NbWMoCr (F-43m) was studied in DFT (r2SCAN), where its electron occupation of the 4d subshell per niobium atom equals 4.2, its occupied Nb 4d band centre relative to E_F equals -2.45 eV, its electron occupation of the 5d subshell per tungsten atom equals 4.8, its occupied W 5d band centre relative to E_F equals -2.60 eV, its electron occupation of the 4d subshell per molybdenum atom equals 5.3 and its occupied Mo 4d band centre relative to E_F equals -2.57 eV.
Within DFT (r2SCAN), Sc3IrIn2 (Cmmm) is found to have a Fermi-level density of states g(E_F) in the presence of SOC of 0.50 per eV per atom.